When Sc6CrRu5 in Cmmm is calculated with DFT-r2SCAN, the elastic constant C44 is 46.1 GPa, the elastic constant C55 is 45.6 GPa and the elastic constant C66 is 80.3 GPa. When Ca5YMg4 in Pmmm is calculated with DFT-r2SCAN, the elastic constant C11 is 40.2 GPa, the elastic constant C12 is 20.9 GPa, the elastic constant C13 is 19.9 GPa, the elastic constant C22 is 34.4 GPa, the elastic constant C23 is 24.6 GPa and the elastic constant C33 is 34.3 GPa. When Zn2Mg2CsP3 in Pmmm is calculated with DFT-r2SCAN, the elastic constant C11 is 121 GPa, the elastic constant C12 is 14.1 GPa, the elastic constant C13 is 14.8 GPa, the elastic constant C22 is 86.9 GPa, the elastic constant C23 is 16.4 GPa and the elastic constant C33 is 54.3 GPa. We ran r²SCAN+rVV10 on Y4PTe2Se in P2/m and found that its elastic constant C44 is 62.4 GPa, its elastic constant C55 is 60.4 GPa, its elastic constant C66 is 48.9 GPa, its elastic constant C15 is -22.8 GPa, its elastic constant C25 is 23.2 GPa and its elastic constant C35 is -0.2 GPa. We ran DFT-r2SCAN on AlBeNa3Si2O8 in P21212 and found that its elastic constant C11 is 131 GPa, its elastic constant C12 is 58.4 GPa, its elastic constant C13 is 53.2 GPa, its elastic constant C22 is 130 GPa, its elastic constant C23 is 52.8 GPa and its elastic constant C33 is 130 GPa. We ran DFT-r2SCAN on LuSn2 in Cmcm and found that its elastic constant C11 is 113 GPa, its elastic constant C12 is 41.3 GPa, its elastic constant C13 is 61.9 GPa, its elastic constant C22 is 91.4 GPa, its elastic constant C23 is 37.5 GPa and its elastic constant C33 is 124 GPa. When InRh6Sc5 in Cmmm is calculated with DFT-r2SCAN, the elastic constant C11 is 246 GPa, the elastic constant C12 is 112 GPa, the elastic constant C13 is 110 GPa, the elastic constant C22 is 247 GPa, the elastic constant C23 is 108 GPa and the elastic constant C33 is 242 GPa. When Ga5InPd in P4/mmm is calculated with DFT-r2SCAN (remark: elastically unstable), the elastic constant C11 is 83.8 GPa, the elastic constant C12 is 48.2 GPa, the elastic constant C13 is 55.9 GPa, the elastic constant C33 is 81.6 GPa, the elastic constant C44 is -23.3 GPa and the elastic constant C66 is 9.8 GPa. We ran DFT-r2SCAN on InAg2La3 in P4/mmm and found that its elastic constant C11 is 68.4 GPa, its elastic constant C12 is 39.8 GPa, its elastic constant C13 is 47.9 GPa, its elastic constant C33 is 67.5 GPa, its elastic constant C44 is 23.2 GPa and its elastic constant C66 is 29.0 GPa. We ran DFT-r2SCAN on RhLuGe in Pnma and found that its elastic constant C11 is 217 GPa, its elastic constant C12 is 74.2 GPa, its elastic constant C13 is 95.0 GPa, its elastic constant C22 is 226 GPa, its elastic constant C23 is 129 GPa and its elastic constant C33 is 212 GPa. When Zn2Ba in Imma is calculated with DFT-r2SCAN, the elastic constant C44 is 8.6 GPa, the elastic constant C55 is 8.5 GPa and the elastic constant C66 is 3.3 GPa. When In2Ni2Ca in C2/m is calculated with DFT-r2SCAN, the elastic constant C46 is -0.1 GPa. We ran DFT-r2SCAN on TaVRhPt in Pmmm and found that its elastic constant C11 is 308 GPa, its elastic constant C12 is 167 GPa, its elastic constant C13 is 202 GPa, its elastic constant C22 is 445 GPa, its elastic constant C23 is 163 GPa and its elastic constant C33 is 325 GPa. We ran DFT-r2SCAN on CuBaO2 in R-3m and found that its elastic constant C11 is 65.2 GPa, its elastic constant C12 is 36.4 GPa, its elastic constant C13 is 43.8 GPa, its elastic constant C33 is 108 GPa, its elastic constant C44 is 7.6 GPa and its elastic constant C14 is -4.8 GPa. When AlIr3Ca2 in R-3m is calculated with DFT-r2SCAN, the elastic constant C11 is 240 GPa, the elastic constant C12 is 128 GPa, the elastic constant C13 is 87.6 GPa, the elastic constant C33 is 231 GPa, the elastic constant C44 is 46.9 GPa and the elastic constant C14 is 7.7 GPa. We ran r²SCAN+rVV10 on La4BiAs3 in Pmmm and found that its elastic constant C44 is 28.0 GPa, its elastic constant C55 is 67.2 GPa and its elastic constant C66 is 28.2 GPa.